Simulation summary

r2SCAN meta-GGA gives La2AgInS5 (Cmc21) an average QTAIM atomic volume of Ag of 18.8 Å³, an average QTAIM atomic volume of La of 20.9 Å³, an average QTAIM atomic volume of In of 15.7 Å³ and an average QTAIM atomic volume of S of 25.6 Å³.
r²SCAN+rVV10 predicts that rhombohedral FrGdS₂ (#166) has an average QTAIM atomic volume of Fr of 38.5 Å³, an average QTAIM atomic volume of Gd of 17.0 Å³ and an average QTAIM atomic volume of S of 32.3 Å³.
r²SCAN+rVV10 predicts that tetragonal K₃Ag₂Cl₇ (#139) has an average QTAIM atomic volume of K of 22.4 Å³, an average QTAIM atomic volume of Ag of 15.2 Å³ and an average QTAIM atomic volume of Cl of 30.9 Å³.
r2SCAN meta-GGA gives orthorhombic RhPtGa (#62) an average QTAIM atomic volume of Rh of 15.1 Å³, an average QTAIM atomic volume of Pt of 17.7 Å³ and an average QTAIM atomic volume of Ga of 10.2 Å³.
r2SCAN meta-GGA predicts that hexagonal Zr₅SnSb₃ (#193) has an average QTAIM atomic volume of Zr of 16.8 Å³, an average QTAIM atomic volume of Sn of 25.0 Å³ and an average QTAIM atomic volume of Sb of 29.9 Å³.
r2SCAN meta-GGA predicts that hexagonal La₂CuGa₃ (#187) has an average QTAIM atomic volume of La of 24.1 Å³, an average QTAIM atomic volume of Cu of 20.0 Å³ and an average QTAIM atomic volume of Ga of 23.8 Å³.
r2SCAN meta-GGA gives tetragonal ThRuSi₃ (#107) an average QTAIM atomic volume of Th of 21.1 Å³, an average QTAIM atomic volume of Ru of 20.4 Å³ and an average QTAIM atomic volume of Si of 15.6 Å³.
r2SCAN meta-GGA gives orthorhombic TaNb₁₄Rh (#65) an average QTAIM atomic volume of Ta of 18.4 Å³, an average QTAIM atomic volume of Nb of 17.4 Å³ and an average QTAIM atomic volume of Rh of 20.9 Å³.
r²SCAN+U+rVV10 gives trigonal ordered Cs₁.₅K₀.₅MnBr₄ (#164) an average QTAIM atomic volume of Cs of 42.7 Å³, an average QTAIM atomic volume of K of 19.5 Å³, an average QTAIM atomic volume of Mn of 15.0 Å³ and an average QTAIM atomic volume of Br of 45.7 Å³.
r²SCAN+rVV10 gives IOF3 (P212121) an average QTAIM atomic volume of I of 13.5 Å³, an average QTAIM atomic volume of O of 14.7 Å³ and an average QTAIM atomic volume of F of 15.2 Å³.
r2SCAN meta-GGA predicts that orthorhombic LaRhZn (#62) has an average QTAIM atomic volume of La of 21.5 Å³, an average QTAIM atomic volume of Rh of 23.6 Å³ and an average QTAIM atomic volume of Zn of 16.7 Å³.
r2SCAN meta-GGA predicts that monoclinic CaLa₂F₈ (#12) has an average QTAIM atomic volume of Ca of 11.7 Å³, an average QTAIM atomic volume of La of 16.9 Å³ and an average QTAIM atomic volume of F of 12.8 Å³.
r²SCAN+U predicts that CoMnO4 (P-1) has an average QTAIM atomic volume of Co of 6.6 Å³, an average QTAIM atomic volume of Mn of 6.5 Å³ and an average QTAIM atomic volume of O of 10.1 Å³.
r2SCAN meta-GGA predicts that fcc elemental iron has an average QTAIM atomic volume of Fe of 12.1 Å³.
r2SCAN meta-GGA predicts that AcCmN2 (R-3m) has an average QTAIM atomic volume of Ac of 22.3 Å³, a ⟨V_Bader⟩(Cm) of 18.7 Å³ and an average QTAIM atomic volume of N of 16.4 Å³.
r2SCAN meta-GGA predicts that PtPS (P213) has an average QTAIM atomic volume of Pt of 17.9 Å³, an average QTAIM atomic volume of P of 14.0 Å³ and an average QTAIM atomic volume of S of 17.9 Å³.
r²SCAN+U gives orthorhombic HfWO₄ (#65) an average QTAIM atomic volume of Hf of 10.0 Å³, an average QTAIM atomic volume of W of 11.3 Å³ and an average QTAIM atomic volume of O of 13.0 Å³.
r2SCAN meta-GGA gives HfRhIrIn (I-4m2) an average QTAIM atomic volume of Hf of 12.3 Å³, an average QTAIM atomic volume of Rh of 18.2 Å³, an average QTAIM atomic volume of Ir of 21.5 Å³ and an average QTAIM atomic volume of In of 14.9 Å³.
r2SCAN meta-GGA gives monoclinic CrGa₂Al₈ (#12) an average QTAIM atomic volume of Cr of 15.3 Å³, an average QTAIM atomic volume of Ga of 19.6 Å³ and an average QTAIM atomic volume of Al of 14.8 Å³.
r2SCAN meta-GGA gives orthorhombic Y₆Zn₂Ga (#71) an average QTAIM atomic volume of Y of 22.9 Å³, an average QTAIM atomic volume of Zn of 30.4 Å³ and an average QTAIM atomic volume of Ga of 41.8 Å³.
r2SCAN meta-GGA gives monoclinic Zr₅S₂ (#15) an average QTAIM atomic volume of Zr of 19.2 Å³ and an average QTAIM atomic volume of S of 20.7 Å³.
r2SCAN meta-GGA predicts that orthorhombic Ba₂SrPd₂ (#71) has an average QTAIM atomic volume of Ba of 35.0 Å³, an average QTAIM atomic volume of Sr of 25.8 Å³ and an average QTAIM atomic volume of Pd of 40.7 Å³.
r2SCAN meta-GGA predicts that orthorhombic Y₅Ni₂Se₂ (#64) has an average QTAIM atomic volume of Y of 17.2 Å³, an average QTAIM atomic volume of Ni of 27.6 Å³ and an average QTAIM atomic volume of Se of 33.0 Å³.
r2SCAN meta-GGA predicts that tetragonal Ba₂Pt₃AuSn₄ (#115) has an average QTAIM atomic volume of Ba of 25.7 Å³, an average QTAIM atomic volume of Pt of 27.5 Å³, an average QTAIM atomic volume of Au of 25.6 Å³ and an average QTAIM atomic volume of Sn of 21.9 Å³.